{"formula": "Ca4GeN4", "sg": "#14", "case": "interstitial Ge (Ge_i)", "xc": "HSE06 hybrid DFT", "transition level above valence band (+2/0) [eV]": 1.58, "transition level below conduction band (+2/0) [eV]": 0.87, "transition level above valence band (0/-1) [eV]": 1.92, "transition level below conduction band (0/-1) [eV]": 0.54, "transition level above valence band (-1/-2) [eV]": 2.34, "transition level below conduction band (-1/-2) [eV]": 0.11}
{"formula": "BiSiTe3", "sg": "#148", "case": "Br dopant on a Te site (Br_Te)", "xc": "HSE06 hybrid DFT", "remark": "further charges may be stable", "transition level above valence band (+1/-1) [eV]": 1.09, "transition level below conduction band (+1/-1) [eV]": 0.15}
{"formula": "beta-AgVO3", "sg": "Cm", "case": "interstitial H", "xc": "r2SCAN with HSE06 band edges", "transition level above valence band (+1/0) [eV]": 1.64, "transition level below conduction band (+1/0) [eV]": 1.21}
{"formula": "Ag2SiSe3", "sg": "P21/c", "case": "Se on Si's site", "xc": "r2SCAN with HSE06 band edges", "remark": "further charges may be stable", "transition level above valence band (0/-1) [eV]": 0.99, "transition level below conduction band (0/-1) [eV]": 0.69, "transition level above valence band (-1/-2) [eV]": 1.09, "transition level below conduction band (-1/-2) [eV]": 0.59}
{"formula": "Cu2HfTe2Se", "sg": "#12", "case": "Nb dopant on a Hf site (Nb_Hf)", "xc": "DD-RSH-CAM", "transition level above valence band (+1/0) [eV]": 0.06, "transition level below conduction band (+1/0) [eV]": 0.94, "transition level above valence band (0/-1) [eV]": 0.75, "transition level below conduction band (0/-1) [eV]": 0.24}
{"formula": "β-B2O3", "case": "Ge dopant on a B site (Ge_B)", "xc": "HSE06 hybrid DFT", "transition level above valence band (+1/-1) [eV]": 4.91, "transition level below conduction band (+1/-1) [eV]": 5.73}
{"formula": "C", "sg": "#227", "case": "complex formed by Al on a lattice site and Si on a lattice site (Al_C–Si_C)", "xc": "HSE06 hybrid DFT", "transition level above valence band (+1/0) [eV]": 2.61, "transition level below conduction band (+1/0) [eV]": 2.69, "transition level above valence band (0/-1) [eV]": 3.08, "transition level below conduction band (0/-1) [eV]": 2.23, "transition level above valence band (-1/-3) [eV]": 5.25, "transition level below conduction band (-1/-3) [eV]": 0.05}
{"formula": "CdTe", "case": "Ti interstitial defect (Ti_i)", "xc": "HSE06 hybrid DFT", "remark": "further charges may be stable", "transition level above valence band (+3/+2) [eV]": 0.36, "transition level below conduction band (+3/+2) [eV]": 1.22, "transition level above valence band (+2/+1) [eV]": 1.18, "transition level below conduction band (+2/+1) [eV]": 0.39}
{"formula": "CaF2", "sg": "#225", "case": "complex formed by a La dopant on a Ca site and a vacant F site (La_Ca–Va_F)", "xc": "HSE06 hybrid DFT", "transition level above valence band (+1/0) [eV]": 7.71, "transition level below conduction band (+1/0) [eV]": 1.74, "transition level above valence band (0/-1) [eV]": 8.91, "transition level below conduction band (0/-1) [eV]": 0.54, "transition level above valence band (-1/-2) [eV]": 9.39, "transition level below conduction band (-1/-2) [eV]": 0.06}
{"formula": "Y4C7", "sg": "#14", "case": "P dopant on a C site (P_C), 2a site at (0, 0, 0)", "xc": "r2SCAN with HSE06 band edges", "remark": "Its formation energy is below zero at every Fermi level, so either the crystal takes up this defect in bulk, or a competing phase that would limit it isn't listed", "transition level above valence band (+1/0) [eV]": 0.30, "transition level below conduction band (+1/0) [eV]": 0.00}
{"formula": "ZnInPS", "sg": "R3m", "case": "N on S's site", "xc": "r2SCAN with HSE06 band edges", "transition level above valence band (0/-1) [eV]": 0.05, "transition level below conduction band (0/-1) [eV]": 1.64}
{"formula": "YAlF6", "sg": "Fm-3m", "case": "F vacancy", "xc": "HSE06 hybrid DFT", "transition level above valence band (+1/0) [eV]": 7.23, "transition level below conduction band (+1/0) [eV]": 2.34, "transition level above valence band (0/-1) [eV]": 8.16, "transition level below conduction band (0/-1) [eV]": 1.41}
{"formula": "K2NiF4-type Ca2GeO4", "case": "Al dopant on a Ge site (Al_Ge)", "xc": "r2SCAN with HSE06 band edges", "remark": "further charges may be stable", "transition level above valence band (0/-1) [eV]": 1.07, "transition level below conduction band (0/-1) [eV]": 4.01}
{"formula": "zinc-blende ZnSe", "sg": "F-43m", "case": "Li on Zn's site next to a vacancy of Se", "xc": "HSE06 hybrid DFT", "transition level above valence band (+1/-1) [eV]": 1.68, "transition level below conduction band (+1/-1) [eV]": 0.73}
{"formula": "PdSeO3", "sg": "#11", "case": "N dopant on an O site (N_O), 2e site (0.29, 0.25, 0.94)", "xc": "r2SCAN+rVV10 with HSE06 band edges", "transition level above valence band (+1/0) [eV]": 0.29, "transition level below conduction band (+1/0) [eV]": 2.55, "transition level above valence band (0/-1) [eV]": 1.46, "transition level below conduction band (0/-1) [eV]": 1.38}
{"formula": "Cu2MgTiS4", "sg": "#121", "case": "Li dopant on a Mg site (Li_Mg)", "xc": "r2SCAN with HSE06 band edges", "transition level above valence band (0/-1) [eV]": 0.16, "transition level below conduction band (0/-1) [eV]": 1.79}
{"formula": "Cu2InAlSe4", "sg": "#82", "case": "Mg dopant on an Al site (Mg_Al)", "xc": "r2SCAN with HSE06 band edges", "transition level above valence band (0/-1) [eV]": 0.13, "transition level below conduction band (0/-1) [eV]": 1.34}
{"formula": "La2MgPtO6", "sg": "P21/c", "case": "La on Pt's site", "xc": "r2SCAN with HSE06 band edges", "remark": "further charges may be stable", "transition level above valence band (0/-1) [eV]": 0.60, "transition level below conduction band (0/-1) [eV]": 3.30}
{"formula": "Cu2Al2TeSe3", "sg": "#5", "case": "vacant Se site (Va_Se), Wyckoff position 4c at (0.25, 0.26, 0.75)", "xc": "r2SCAN with HSE06 band edges", "remark": "further charges may be stable", "transition level above valence band (+2/0) [eV]": 0.47, "transition level below conduction band (+2/0) [eV]": 1.62, "transition level above valence band (0/-1) [eV]": 1.43, "transition level below conduction band (0/-1) [eV]": 0.66, "transition level above valence band (-1/-2) [eV]": 2.00, "transition level below conduction band (-1/-2) [eV]": 0.09}
{"formula": "SrLaMgTaO6", "sg": "#7", "case": "Li dopant on a Sr site (Li_Sr)", "xc": "DD-RSH-CAM", "transition level above valence band (0/-1) [eV]": 1.96, "transition level below conduction band (0/-1) [eV]": 5.22}
{"formula": "HfZrO4", "sg": "Pc", "case": "Ga on Hf's site next to Ta on Hf's site, an ordered alloy", "xc": "PBE0", "remark": "some electrons of Ga_Hf–Ta_Hf(-4) may be the host's own; some electrons of Ga_Hf–Ta_Hf(-5) may be the host's own; Ga_Hf–Ta_Hf(-5) may not be converged; the host may rearrange around Ga_Hf–Ta_Hf(-5); the host may rearrange around Ga_Hf–Ta_Hf(-4)", "transition level above valence band (-4/-5) [eV]": 5.86}
{"formula": "KAuS5", "sg": "Ibam", "case": "Cl on S's site, site 8j at 0.07 0.16 0", "xc": "HSE06 hybrid DFT", "transition level above valence band (+1/0) [eV]": 0.73, "transition level below conduction band (+1/0) [eV]": 1.88, "transition level above valence band (0/-1) [eV]": 1.84, "transition level below conduction band (0/-1) [eV]": 0.78}
{"formula": "In2Se3", "sg": "Imm2", "case": "interstitial H", "xc": "HSE06 hybrid DFT", "transition level above valence band (+1/0) [eV]": 1.12, "transition level below conduction band (+1/0) [eV]": 0.01}
{"formula": "CsNaTiO3", "sg": "#63", "case": "Mg dopant on a Na site (Mg_Na)", "xc": "r2SCAN with HSE06 band edges", "remark": "further charges may be stable", "transition level above valence band (+1/0) [eV]": 4.18, "transition level below conduction band (+1/0) [eV]": 0.98}